DFT results

| formula | symmetry | functional | ρ_ph(300 K) along the best-conducting direction (r2SCAN) [μΩ·cm] | ρ_max/ρ_min over crystal directions in r2SCAN | ρ_ph(77 K) from Ziman's formula with r2SCAN [μΩ·cm] | temperature coefficient of the phonon-limited resistivity at 300 K in r2SCAN [% per K] | Drude mean free time of electrons at 300 K from the r2SCAN functional [fs] | Drude plasma frequency calculated with r2SCAN [eV] |
|---|---|---|---|---|---|---|---|---|
| DyScHfRu₃ | P4mm | DFT (r2SCAN) | 5.45 | 1.13 | 0.93 | 0.359 | 23.8 | 6.03 |